First-principles data

rhombohedral MoCu2Cl6 (R-3), ultrathin sheet, 1L nanosheet by r²SCAN+D3(BJ) -> cleavage energy 0.31 J/m²
In2SeS (P63mc), sheet, 1 layer by r²SCAN+D3(BJ) -> cleavage energy 0.26 J/m²
trigonal SnLu2Cl2 (P-3m1), ultrathin sheet, 1L nanosheet by r²SCAN+D3(BJ) -> cleavage energy 0.25 J/m²
monoclinic ordered Sb2S1.5Te1.5 (P2/m), ultrathin sheet, thickness of 3 layers by r²SCAN+D3(BJ) (remark: doubtful) -> cleavage energy 0.29 J/m²
monoclinic ordered Hf0.2Zr0.8Se2 (C2/m), ultrathin sheet, 1L nanosheet by HSE06+D3 -> cleavage energy 0.25 J/m²
monoclinic ordered PtS1.5Se0.5 (P2/m), ultrathin sheet, thickness of 2 layers by HSE06+D3 -> cleavage energy 0.36 J/m²
monoclinic TaHf3S2Se6 (P2/m), ultrathin sheet, thickness of 2 layers by r²SCAN+D3(BJ) -> cleavage energy 0.40 J/m²
orthorhombic ZnSn3O4 (Amm2), ultrathin sheet, thickness of 3 layers by HSE06+D3 -> cleavage energy 0.36 J/m²
SiTe2 (P21/c), sheet, 2 layers by r²SCAN+D3(BJ) -> cleavage energy 0.28 J/m²
rhombohedral Sb2SSe2 (R3m), ultrathin sheet, thickness of 3 layers by PET-OMat-S+D3(BJ) (machine-learned potential) -> cleavage energy 0.36 J/m²
orthorhombic NaH3O2 (Pbca), ultrathin sheet, thickness of 2 layers by rVV10 -> cleavage energy 0.41 J/m²
rhombohedral LuOBr (R-3m), ultrathin sheet, 1L nanosheet by rVV10 -> cleavage energy 0.30 J/m²